First-principles data

## Ba3NSe (C2/c)
r2SCAN+rVV10 results
mean atoms-in-molecules (AIM) charge on Ba: 1.18 e
mean atoms-in-molecules (AIM) charge on N: -1.84 e
mean atoms-in-molecules (AIM) charge on Se: -1.46 e

## BiAlCo₂Nb₂ (I-42d, No. 122), at 300 K
r2SCAN meta-GGA results
phonon frequency at which cumulative κ_lat reaches 50% of the total: 63 cm⁻¹
phonon frequency at which cumulative κ_lat reaches 90% of the total: 137 cm⁻¹

## SnDyO₃Cl (C2/m, No. 12)
BSE on r2SCAN results
O K-edge linear dichroism: 3.13 Mb
energy of the first O K-edge peak below the conduction band minimum (BSE): 0.2 eV

## PdBaSi (P2₁3, No. 198), electron transport
HSE06 + spin-orbit coupling results
Seebeck coefficient S at T = 600 K and doping concentration 1e+18 cm⁻³: 16 μV K⁻¹
Seebeck coefficient S at T = 600 K and doping concentration 1e+19 cm⁻³: 16 μV K⁻¹
Seebeck coefficient S at T = 600 K and doping concentration 1e+20 cm⁻³: 15 μV K⁻¹
Seebeck coefficient S at T = 600 K and doping concentration 1e+21 cm⁻³: 11 μV K⁻¹

## In2Ti3S8 (C2/m)
HSE06 hybrid DFT results
calculated E_gap: 1.0 eV

## Ba3Pd2P3 (Cmcm)
r2SCAN+rVV10 results
unscreened Drude plasma energy: 2.02 eV
unscreened plasma energy (minimum over polarisation directions): 0.50 eV
energy of the lowest-lying plasmon: 11.76 eV
solar absorptivity of the opaque material: 64 %
T_vis of a 10 nm film: 47 %
bandwidth of hyperbolic dispersion: 0.52 eV

## Na2CdGeS4 (I-42m)
AM05 results
calculated E_gap: 1.6 eV

## Ba2InGaSe5 (Cmc21)
r2SCAN+rVV10 results
distance to the convex hull: 30 meV atom⁻¹
energy of cohesion: 4.12 eV atom⁻¹
mass per unit volume: 5.53 g/cc

## CdPb₆Se₇ (I4/mmm, No. 139), +1% biaxial strain in the (110) plane, other dimensions held
HSE06 hybrid DFT results
mean nearest-neighbour (NN) spacing: 2.916 Å
shortest center-to-vertex distance in the Cd coordination polyhedron: 2.759 Å
distance from cadmium to the furthest atom in its first coordination sphere: 3.101 Å

## ordered Mg₀.₅Cd₀.₅Te (R3m, No. 160)
r2SCAN+rVV10 results
highest phonon frequency ω_max: 279 cm⁻¹
highest long-wavelength LO phonon frequency ωLO: 279 cm⁻¹
average phonon frequency ⟨ω⟩: 131 cm⁻¹
Debye temperature from the mean phonon frequency: 251 K
maximum phonon gap: 78 cm⁻¹
ZPE: 24.3 meV atom⁻¹

## BaH₂SiP₄O₁₄ (P-1, No. 2), at 600 K
r2SCAN meta-GGA results
v_median of heat carriers along the axis of largest κ: 1.9 km/s

## P (C2/m, No. 12)
G₀W₀@r2SCAN results
calculated G0W0+SOC direct band gap: 4.64 eV
calculated G₀W₀+SOC gap difference Eg(direct) − Eg(fundamental): 0.37 eV

## SnGa₂Te (I-42d, No. 122), (110) facet, 13.1 Å film
HSE06 hybrid DFT results
surface ionization potential: 4.7 eV

## Sn₇In₅ (Pmm2, No. 25)
r2SCAN meta-GGA results
In 5s orbital occupancy per atom: 1.4
EF-referenced center of mass of the occupied In 5s partial DOS: -4.43 eV
In 5p orbital occupancy per atom: 1.7
EF-referenced center of mass of the occupied In 5p partial DOS: -3.89 eV
Sn 5s orbital occupancy per atom: 1.6
EF-referenced center of mass of the occupied Sn 5s partial DOS: -6.48 eV

## Ba₈Sb₃PI₄ (R-3m, No. 166)
r2SCAN+rVV10 results
mean atoms-in-molecules (AIM) charge on Ba: 1.35 e
mean atoms-in-molecules (AIM) charge on Sb: -1.84 e
mean atoms-in-molecules (AIM) charge on P: -1.93 e
mean atoms-in-molecules (AIM) charge on I: -0.84 e

## Al₃Ru₄Cr (I4/mmm, No. 139)
r2SCAN meta-GGA results
stiffness coefficient c11: 410 GPa
stiffness coefficient c12: 157 GPa
stiffness coefficient c13: 162 GPa
stiffness coefficient c33: 397 GPa
stiffness coefficient c44: 121 GPa
stiffness coefficient c66: 128 GPa

## K6F4BrCl (C2/m)
DFT (PBEsol) results
mean electronic dielectric constant ε∞: 2.200
direction-averaged n(0): 1.483

## ordered CuBTe₁.₅S₀.₅ (C2, No. 5)
HSE06 hybrid DFT results
formation energy: -0.1 eV atom⁻¹

## MnSbO4 (Cmmm)
r2SCAN+U results
splitting between the top valence band and the next same-spin band: 0.45 eV

## NbSi₃C₂Ge₂ (P-4m2, No. 115)
vdW-DF2 results
remark: doubtful
N(E) within ~0.2 eV of EF: 0.427 states/eV per atom

## TiMnLa₂S₆ (P2₁/c, No. 14)
r2SCAN meta-GGA results
highest phonon frequency ω_max: 362 cm⁻¹
highest long-wavelength LO phonon frequency ωLO: 362 cm⁻¹
average phonon frequency ⟨ω⟩: 186 cm⁻¹
Debye temperature from the mean phonon frequency: 356 K
maximum phonon gap: 0 cm⁻¹
ZPE: 34.5 meV atom⁻¹

## pyrochlore iridate Ir₂Y₂O₇, (100) facet, terminated by half a plane of Y₂Ir₂ over O
r2SCAN meta-GGA results
E_vac − EF: 3.4 eV

## RbGeCl₃ (P2₁/m, No. 11)
r2SCAN+rVV10 results
first-neighbor distance r(Ge–Cl): 2.31 Å
first-neighbor distance r(Rb–Cl): 3.34 Å

## SnZnP₂O₇ (P-1, No. 2), at 300 K
r2SCAN meta-GGA results
third-order anharmonic force in classically sampled thermal configurations as a percent of the harmonic force: 14
four-phonon scattering as a percentage of all scattering of heat-carrying phonons: 27
wave-like tunneling share of κL in percent: 22

## AlMnNa₂S₄ (I-4, No. 82)
HSE06 hybrid DFT results
calculated smallest direct gap: 1.85 eV

## C₄H₅N₃Se (P-1, No. 2), on the lattice of C4H5N3S
HSE03+SOC results
calculated E_gap: 4.2 eV

## PtSnS (P213)
r2SCAN meta-GGA results
mass per unit volume: 9.81 g/cc
energy above the convex hull of competing phases: -97 meV atom⁻¹
energy of cohesion: 4.62 eV atom⁻¹
experimental value: PtSnS (orthorhombic): density = 10.06 g/cm³ (X-ray density)

## NaCmSe₂ (R-3m, No. 166)
r2SCAN+rVV10 shifted to the HSE06 gap results
ordinary refractive index at 589 nm: 2.74
refractive index nc at 589 nm: 2.49

## Mo₂ZrB₄ (Immm, No. 71)
r2SCAN meta-GGA results
mean atoms-in-molecules (AIM) charge on Zr: 1.67 e
mean atoms-in-molecules (AIM) charge on Mo: 0.75 e
mean atoms-in-molecules (AIM) charge on B: -0.79 e

## FeMgSc₃ (Pmma, No. 51)
r2SCAN meta-GGA results
plasma frequency: 2.18 eV
rms Fermi velocity ⟨v_F²⟩^(1/2): 2.28 ×10⁵ m/s
ρ0 × λ: 27.3 ×10⁻¹⁶ Ω m²
lowest plasma frequency ωp: 1.91 eV
maximum plasma frequency: 2.53 eV
figure of merit ρλ along the optimal transport axis: 25.0 ×10⁻¹⁶ Ω m²

## amorphous As₈Ge₂₈Se₄₀Si₂₄
r2SCAN+rVV10 results
remark: a learned potential made the glass
harmonic heat capacity at 100 K: 0.226 kJ/(kg K)
harmonic heat capacity at 150 K: 0.284 kJ/(kg K)
harmonic heat capacity at 200 K: 0.318 kJ/(kg K)
harmonic heat capacity at 250 K: 0.338 kJ/(kg K)
harmonic heat capacity at 300 K: 0.351 kJ/(kg K)
harmonic heat capacity at 400 K: 0.365 kJ/(kg K)

## Ag3BO3 (P63/mmc)
r2SCAN+rVV10 results
worst-axis resistivity scaling figure of merit ρ0 × λ: 214 ×10⁻¹⁶ Ω m²